When Ir6CrTa (P4/mmm) is calculated with SevenNet-l3i5 (machine-learned potential), the volume of the conventional unit cell is 116.3 Å³ and the number of atoms in the cell is 8.
We ran DFT (r2SCAN) on D8₈ Mn5Si3 and found that its unit-cell volume (Z = 2) is 202.4 Å³ and its volume per atom is 12.65 Å³.
We ran WC on Lu (P63/mmc) and found that its cell volume (2 atoms) is 54.62 Å³.
We ran r2SCANh on ceria (CeO2) (Fm-3m) and found that its cell volume V (12 atoms) is 158.7 Å³ and its volume per atom is 13.22 Å³.
When HfZrW4 (F-43m) is calculated with DFT-PBEsol, the conventional cell volume is 432.2 Å³ and the number of formula units Z is 4.
When Sb2SeTe2 (R3m) is calculated with PBE+D3(BJ), the volume of the conventional unit cell (hexagonal axes) is 440.4 Å³ and the number of atoms in the cell is 15.
When ZnNi4La (P-6m2) is calculated with DFT (r2SCAN), the unit cell volume is 87.24 Å³, the number of formula units Z is 1 and the volume per atom is 14.54 Å³.
We ran DFT (r2SCAN) on Ni7GeAs2 (I4/mmm) and found that its unit cell volume (20 atoms) is 246.2 Å³.